When rhombohedral Ca3LaRhO6 [R-3c, #167] (at 300 K) is calculated with r2SCAN, the lattice thermal conductivity (a) is 1.7 W/(m K), the lattice thermal conductivity (b) is 1.7 W/(m K) and the lattice thermal conductivity (c) is 2.8 W/(m K).
We ran r²SCAN+U on orthorhombic CaCrB3O7 [Cmme, #67] (at 600 K) and found that its lattice thermal conductivity is 5.5 W/(m K), its isotopically pure lattice thermal conductivity is 5.5 W/(m K), its lattice thermal conductivity in 100 nm grains is 4.7 W/(m K), its lattice thermal diffusivity is 1.4 mm²/s, its isochoric heat capacity is 3.92 MJ/(m³ K) and its heat capacity weighted anharmonic linewidth percent of frequency is 2.9.
When InP3O9 [Cc] (at 300 K) is calculated with r2SCAN, the lattice thermal conductivity (a) is 1.6 W/(m K), the lattice thermal conductivity (b) is 1.6 W/(m K) and the lattice thermal conductivity (c) is 1.7 W/(m K).
When Gd3(BO3)2F3 [C2/c] (at 600 K) is calculated with r2SCAN, the lattice thermal conductivity is 1.3 W/(m K), the isotopically pure lattice thermal conductivity is 1.3 W/(m K), the lattice thermal conductivity in 100 nm grains is 1.2 W/(m K), the lattice thermal diffusivity is 0.40 mm²/s, the isochoric heat capacity is 3.18 MJ/(m³ K) and the heat capacity weighted anharmonic linewidth percent of frequency is 6.9.
When monoclinic AgRu(PO4)2 [C2/m, #12] (at 300 K) is calculated with r2SCAN, the lattice thermal conductivity (a) is 2.8 W/(m K), the lattice thermal conductivity (b) is 4.3 W/(m K) and the lattice thermal conductivity (c) is 1.8 W/(m K).
When orthorhombic Ca3InP3 [Pnma, #62] (at 300 K) is calculated with r2SCAN, the lattice thermal conductivity is 2.2 W/(m K), the isotopically pure lattice thermal conductivity is 2.3 W/(m K), the lattice thermal conductivity in 100 nm grains is 1.7 W/(m K), the lattice thermal diffusivity is 1.4 mm²/s, the isochoric heat capacity is 1.59 MJ/(m³ K) and the heat capacity weighted anharmonic linewidth percent of frequency is 1.9.
We ran r2SCAN on montebrasite (LiAl(PO4)(OH)) (at 300 K) and found that its lattice thermal conductivity is 9.9 W/(m K), its isotopically pure lattice thermal conductivity is 10 W/(m K), its lattice thermal conductivity in 100 nm grains is 6.9 W/(m K), its lattice thermal diffusivity is 3.6 mm²/s, its isochoric heat capacity is 2.73 MJ/(m³ K) and its heat capacity weighted anharmonic linewidth percent of frequency is 2.1.
When tetragonal AgScTe2 [P-421m, #113] (at 300 K) is calculated with r²SCAN+rVV10, the lattice thermal conductivity (a) is 1.2 W/(m K), the lattice thermal conductivity (b) is 1.2 W/(m K) and the lattice thermal conductivity (c) is 1.2 W/(m K).
We ran r²SCAN+U on CoGaRhO4 [P4122] (at 300 K) and found that its lattice thermal conductivity (a) is 34 W/(m K), its lattice thermal conductivity (b) is 34 W/(m K) and its lattice thermal conductivity (c) is 34 W/(m K).
We ran r2SCAN on cubic Si3As4 [P-43m, #215] (at 300 K) and found that its lattice thermal conductivity is 21 W/(m K), its isotopically pure lattice thermal conductivity is 21 W/(m K), its lattice thermal conductivity in 100 nm grains is 11 W/(m K), its lattice thermal diffusivity is 12 mm²/s, its isochoric heat capacity is 1.70 MJ/(m³ K) and its heat capacity weighted anharmonic linewidth percent of frequency is 0.43.
We ran r²SCAN+rVV10 on triclinic TlRe3Se4Cl2 [P-1, #2] (at 600 K) and found that its lattice thermal conductivity (a) is 0.46 W/(m K), its lattice thermal conductivity (b) is 0.26 W/(m K) and its lattice thermal conductivity (c) is 0.28 W/(m K).
When orthorhombic Li2O [Pnma, #62] (at 300 K) is calculated with r2SCAN, the lattice thermal conductivity (a) is 4.1 W/(m K), the lattice thermal conductivity (b) is 4.0 W/(m K) and the lattice thermal conductivity (c) is 3.7 W/(m K).
When triclinic V2P4S13 [P-1, #2] (at 300 K) is calculated with r²SCAN+rVV10, the lattice thermal conductivity is 1.6 W/(m K), the isotopically pure lattice thermal conductivity is 1.6 W/(m K), the lattice thermal conductivity in 100 nm grains is 1.1 W/(m K), the lattice thermal diffusivity is 1.1 mm²/s, the isochoric heat capacity is 1.49 MJ/(m³ K) and the heat capacity weighted anharmonic linewidth percent of frequency is 1.5.
We ran r2SCAN on monoclinic NdS2 [P21/c, #14] (at 300 K) and found that its lattice thermal conductivity is 3.1 W/(m K), its isotopically pure lattice thermal conductivity is 3.1 W/(m K), its lattice thermal conductivity in 100 nm grains is 2.2 W/(m K), its lattice thermal diffusivity is 1.8 mm²/s, its isochoric heat capacity is 1.72 MJ/(m³ K) and its heat capacity weighted anharmonic linewidth percent of frequency is 1.7.
When orthorhombic Rb2PbO3 [Cmc21, #36] (at 300 K) is calculated with r2SCAN, the lattice thermal conductivity (a) is 0.91 W/(m K), the lattice thermal conductivity (b) is 0.88 W/(m K) and the lattice thermal conductivity (c) is 1.7 W/(m K).
When rhombohedral CuF3 [R-3c, #167] (at 600 K) is calculated with r2SCAN, the lattice thermal conductivity (a) is 5.8 W/(m K), the lattice thermal conductivity (b) is 5.8 W/(m K) and the lattice thermal conductivity (c) is 9.4 W/(m K).
When monoclinic Al4GeO8 [C2/m, #12] (at 300 K) is calculated with r2SCAN, the lattice thermal conductivity is 27 W/(m K), the isotopically pure lattice thermal conductivity is 27 W/(m K), the lattice thermal conductivity in 100 nm grains is 16 W/(m K), the lattice thermal diffusivity is 10 mm²/s, the isochoric heat capacity is 2.70 MJ/(m³ K) and the heat capacity weighted anharmonic linewidth percent of frequency is 0.83.
We ran r2SCAN on orthorhombic Y2ZnS4 [Pnma, #62] (at 300 K) and found that its lattice thermal conductivity is 4.5 W/(m K), its isotopically pure lattice thermal conductivity is 4.5 W/(m K), its lattice thermal conductivity in 100 nm grains is 2.4 W/(m K), its lattice thermal diffusivity is 2.8 mm²/s, its isochoric heat capacity is 1.58 MJ/(m³ K) and its heat capacity weighted anharmonic linewidth percent of frequency is 1.9.
We ran r²SCAN+rVV10 on hexagonal KSnSb [P63mc, #186] (at 300 K) and found that its lattice thermal conductivity (a) is 2.7 W/(m K), its lattice thermal conductivity (b) is 2.7 W/(m K) and its lattice thermal conductivity (c) is 1.6 W/(m K).
We ran r²SCAN+rVV10 on Sr2CdAs2 [Cmc21] (at 300 K) and found that its lattice thermal conductivity is 2.0 W/(m K), its isotopically pure lattice thermal conductivity is 2.0 W/(m K), its lattice thermal conductivity in 100 nm grains is 1.4 W/(m K), its lattice thermal diffusivity is 1.4 mm²/s, its isochoric heat capacity is 1.41 MJ/(m³ K) and its heat capacity weighted anharmonic linewidth percent of frequency is 1.8.
We ran r2SCAN on Ti3O3N2 [Cmc21] (at 600 K) and found that its lattice thermal conductivity is 4.4 W/(m K), its isotopically pure lattice thermal conductivity is 4.4 W/(m K), its lattice thermal conductivity in 100 nm grains is 3.5 W/(m K), its lattice thermal diffusivity is 1.3 mm²/s, its isochoric heat capacity is 3.28 MJ/(m³ K) and its heat capacity weighted anharmonic linewidth percent of frequency is 6.3.
We ran r2SCAN on monoclinic Cu2MgSiSe2S2 [C2, #5] (at 600 K) and found that its lattice thermal conductivity (a) is 2.1 W/(m K), its lattice thermal conductivity (b) is 2.1 W/(m K) and its lattice thermal conductivity (c) is 2.2 W/(m K).
When rhombohedral LaCr3(BO3)4 [R32, #155] (at 300 K) is calculated with r²SCAN+U, the lattice thermal conductivity (a) is 8.9 W/(m K), the lattice thermal conductivity (b) is 8.9 W/(m K) and the lattice thermal conductivity (c) is 8.2 W/(m K).
We ran r2SCAN on hexagonal Y3CuGeSe7 [P63, #173] (at 600 K) and found that its lattice thermal conductivity (a) is 0.81 W/(m K), its lattice thermal conductivity (b) is 0.81 W/(m K) and its lattice thermal conductivity (c) is 0.79 W/(m K).
When YAlSe3 [Pm] (at 300 K) is calculated with r²SCAN+rVV10, the lattice thermal conductivity (a) is 0.79 W/(m K), the lattice thermal conductivity (b) is 3.2 W/(m K) and the lattice thermal conductivity (c) is 0.88 W/(m K).
We ran r²SCAN+rVV10 on 2H-GaSb (at 300 K) and found that its lattice thermal conductivity (a) is 31 W/(m K), its lattice thermal conductivity (b) is 31 W/(m K) and its lattice thermal conductivity (c) is 27 W/(m K). Measurements on GaSb (F-43m) find a thermal conductivity of 36 W/(m K) (1.5e+17 carriers per cm³, 300 K, p-type). Measurements on GaSb (zincblende, F-43m) find a thermal conductivity of 0.33 W/(cm K), or 33 W/(m K).
We ran r²SCAN+rVV10 on tetragonal BaTe3 [P-421m, #113] (at 300 K) and found that its lattice thermal conductivity is 0.84 W/(m K), its isotopically pure lattice thermal conductivity is 0.84 W/(m K), its lattice thermal conductivity in 100 nm grains is 0.69 W/(m K), its lattice thermal diffusivity is 0.72 mm²/s, its isochoric heat capacity is 1.16 MJ/(m³ K) and its heat capacity weighted anharmonic linewidth percent of frequency is 2.8.
We ran r²SCAN+U on rhombohedral GdCr3(BO3)4 [R32, #155] (at 600 K) and found that its lattice thermal conductivity is 4.0 W/(m K), its isotopically pure lattice thermal conductivity is 4.1 W/(m K), its lattice thermal conductivity in 100 nm grains is 3.5 W/(m K), its lattice thermal diffusivity is 1.1 mm²/s, its isochoric heat capacity is 3.56 MJ/(m³ K) and its heat capacity weighted anharmonic linewidth percent of frequency is 2.4.
When MnAlF5 [C2/c] (at 300 K) is calculated with r²SCAN+U, the lattice thermal conductivity is 2.8 W/(m K), the isotopically pure lattice thermal conductivity is 2.8 W/(m K), the lattice thermal conductivity in 100 nm grains is 2.6 W/(m K), the lattice thermal diffusivity is 1.0 mm²/s, the isochoric heat capacity is 2.77 MJ/(m³ K) and the heat capacity weighted anharmonic linewidth percent of frequency is 6.2.
When orthorhombic Mg3CdO4 [Cmmm, #65] (at 300 K) is calculated with r2SCAN, the lattice thermal conductivity (a) is 8.4 W/(m K), the lattice thermal conductivity (b) is 7.3 W/(m K) and the lattice thermal conductivity (c) is 11 W/(m K).
When rhombohedral ZrAl8C7 [R-3m, #166] (at 300 K) is calculated with r2SCAN, the lattice thermal conductivity is 18 W/(m K), the isotopically pure lattice thermal conductivity is 18 W/(m K), the lattice thermal conductivity in 100 nm grains is 12 W/(m K), the lattice thermal diffusivity is 7.6 mm²/s, the isochoric heat capacity is 2.39 MJ/(m³ K) and the heat capacity weighted anharmonic linewidth percent of frequency is 1.1.
We ran r²SCAN+U on monoclinic FeAsO4 [P21/c, #14] (at 300 K) and found that its lattice thermal conductivity is 4.3 W/(m K), its isotopically pure lattice thermal conductivity is 4.4 W/(m K), its lattice thermal conductivity in 100 nm grains is 3.2 W/(m K), its lattice thermal diffusivity is 1.8 mm²/s, its isochoric heat capacity is 2.39 MJ/(m³ K) and its heat capacity weighted anharmonic linewidth percent of frequency is 2.3.